compound, symmetry, case, method, remark, result
Sc5HfAl6, Immm, -, r2SCAN meta-GGA, -, mean Sc Bader volume 12.5 Å^3; mean Hf Bader volume 19.9 Å^3; mean Al Bader volume 24.3 Å^3
Li2Sn, Cmcm, -, r2SCAN meta-GGA, -, theoretical electronic band gap 0.00 eV
InGa5, Cmmm, -, r2SCAN meta-GGA, -, mean In Bader volume 21.6 Å^3; mean Ga Bader volume 18.9 Å^3
Na2CeYS4, P2/m, -, r2SCAN meta-GGA, -, principal EFG component Vzz at the Y site 1.83 ×10²¹ V/m²; asymmetry parameter of the electric field gradient at Y 0.06
Ta8W2Ru, C2/m, -, r2SCAN meta-GGA, -, Ta–W nearest-neighbor distance 2.73 Å; Ta–Ru nearest-neighbor distance 2.76 Å
GeSi, P-6m2, -, r2SCAN meta-GGA, -, largest longitudinal piezoelectric stress constant 0.06 C m⁻²; piezoelectric coefficient d33 maximized over crystal orientation 0.5 pC/N; maximum shear piezoelectric charge constant 0.9 pC/N; hydrostatic d coefficient magnitude 0.0 pC/N; maximum longitudinal piezoelectric voltage coefficient g33* 4.2 mV m/N; largest electromechanical coupling k_t² 0.0 %
Au3InAl, P21/m, "(010)-oriented surface, d_slab = 8.5 Å", DFT (PBEsol), -, workfunction 4.58 eV
C30H22Fe2N4O4, P-1, -, r2SCAN+rVV10, -, energy above the convex hull 278 meV atom⁻¹; E_coh 5.26 eV atom⁻¹; ρ 1.71 g/cm³
Th2Hg, I4/mcm, (101) surface, r2SCAN meta-GGA, -, workfunction 3.33 eV
Ge5SSe3Te, R3m, -, MACE-MPA-0 (machine-learned potential), without LO-TO splitting, ω_max(Γ) 226 1/cm
Cu2ZnO4, I41/amd, electron carriers, r2SCAN with spin–orbit coupling, "The undoped crystal's own electrons and holes change the coefficient by 10 μV/K or more up to 10¹⁹ per cm³ at 600 K and up to 10²⁰ at 900 K, and the second set's often at heavier doping and lower temperature too. Those values hang on the gap, and on giving electrons and holes the same relaxation time. r2SCAN usually makes a gap too narrow. HSE06 gives these bands a gap of 2.26 eV", Seebeck coefficient at 900 K and a carrier concentration of 1e+18 cm⁻³ -189 uV/K; Seebeck coefficient at 900 K and a carrier concentration of 1e+19 cm⁻³ -232 uV/K; Seebeck coefficient at 900 K and a carrier concentration of 1e+20 cm⁻³ -378 uV/K; Seebeck coefficient at 900 K and a carrier concentration of 1e+21 cm⁻³ -241 uV/K
RbCr5S8, C2/m, +1% biaxial strain in the (001) plane, mTASK, -, net magnetic moment μ 1.07 Bohr magnetons per atom
Fe, -, "film, in (0001) orientation,, thickness of about 8 Å, with substitution of the outermost Fe by In", DFT (PBEsol), -, vertical height h between the lowest and highest atoms 6.738 Å; distance from a substituent to the closest unsubstituted atom of the slab 2.812 Å
C18H12N2O2, C2, -, HSE06+D3(BJ), -, electron effective mass m* 3.46 m_0
CsGa7, R-3m, electron carriers, r2SCAN with spin–orbit coupling, "The undoped crystal's own electrons and holes change the coefficient by 10 μV/K or more up to 10²¹ per cm³ at 300 K, up to 10²¹ at 600 K and up to 10²¹ at 900 K, and the second set's often at heavier doping and lower temperature too. Those values hang on the overlap, and on giving electrons and holes the same relaxation time. r2SCAN can close a real gap. HSE06 gives these bands no gap", (S²σ/τ)_max at T = 300 K 10 ×10¹⁰ W/(m K² s); (S²σ/τ)_max at T = 600 K 22 ×10¹⁰ W/(m K² s); (S²σ/τ)_max at T = 900 K 30 ×10¹⁰ W/(m K² s)
AlTaO4, C2/m, -, r2SCAN meta-GGA, -, stiffness matrix element C11 314 GPa; stiffness matrix element C12 138 GPa; stiffness matrix element C13 129 GPa; stiffness matrix element C22 375 GPa; stiffness matrix element C23 101 GPa; stiffness matrix element C33 396 GPa
Tb4PdGa12, Im-3m, -, r2SCAN meta-GGA, -, DOS at EF 0.19 per eV per atom
C7H7N3OS, P-1, -, r2SCAN+rVV10, -, mean C Bader volume 8.4 Å^3; mean H Bader volume 6.2 Å^3; mean O Bader volume 18.0 Å^3; mean N Bader volume 14.2 Å^3; mean S Bader volume 22.8 Å^3
PbIn2S4, Pnma, -, HSE06 hybrid DFT, -, theoretical direct band gap 2.43 eV; theoretical band gap in the presence of spin-orbit coupling 2.00 eV; theoretical lowest direct bandgap including spin-orbit interaction 2.35 eV
AgLaTe2, R-3m, -, HSE06 hybrid DFT, -, "theoretical direct gap Eg,dir 2.379 eV; hole eff. mass (directional harmonic avg.) 0.515 m_0"
LaY2ScSe6, R3, -, r2SCAN and r2SCAN+rVV10, signs depend on the cell's orientation, linear electrooptic coefficient r13 (electronic only) 0.34 pm/V; linear electrooptic coefficient r22 (electronic only) 0.41 pm/V; linear electrooptic coefficient r11 (electronic only) -0.39 pm/V; linear electrooptic coefficient r33 (electronic only) 0.28 pm/V; linear electrooptic coefficient r51 (electronic only) 0.34 pm/V; linear electrooptic coefficient r41 (electronic only) 0.00 pm/V
SrNdGaO4, I4mm, -, BEEF-vdW, 4f moments left out, net magnetic moment μ 0.00 Bohr magnetons per atom
RuPd3GeSi3, R3, -, r2SCAN meta-GGA, -, theoretical electronic band gap 0.00 eV
Sc3IrGa2, P4/mmm, -, r2SCAN meta-GGA, -, DOS at EF 0.40 per eV per atom
BaRhNbO6, C2, -, r2SCAN meta-GGA, -, energy above the convex hull 109 meV atom⁻¹; E_coh 5.60 eV atom⁻¹; ρ 5.23 g/cm³
Pb2Pa2O7, Fd-3m, -, r2SCAN meta-GGA, -, formation energy -2.86 eV atom⁻¹
Ho2Fe2Si2C, C2/m, -, r2SCAN+rVV10, 4f moments left out, largest local moment 1.36 Bohr magnetons; saturation magnetisation μ_0M_s 0.00 T; abs(P(EF)) 0.00 %; energy of the lowest non-ferromagnetic order relative to the ferromagnetic state -28 meV per magnetic atom
BaPtTaO6, P312, -, r2SCAN meta-GGA, -, stiffness matrix element C11 179 GPa; stiffness matrix element C12 101 GPa; stiffness matrix element C13 61.4 GPa; stiffness matrix element C33 101 GPa; stiffness matrix element C44 29.0 GPa; stiffness matrix element C15 -18.6 GPa
MnCo2Al4, I4/mmm, -, r2SCAN meta-GGA, -, shear elastic modulus 89 GPa; Young's modulus E 217 GPa
NaBiTi2O6, P4mm, -, DFT (PBEsol), -, softest optical mode frequency at q = 0 (negative if unstable) 72.18 1/cm
V4Co4SiGe3, P-43m, -, PBEsol+DMFT, -, maximum long-time d-shell magnetic moment in the paramagnetic phase 0.070 Bohr magnetons; largest instantaneous d-electron local moment 1.852 Bohr magnetons
Sr6RhPd, C2/m, -, r2SCAN+rVV10, -, number of electrons in occupied 4d states per Rh atom 9.2; Rh 4d-band center vs. EF (occupied states) -1.67 eV; number of electrons in occupied 4d states per Pd atom 9.8; Pd 4d-band center vs. EF (occupied states) -2.87 eV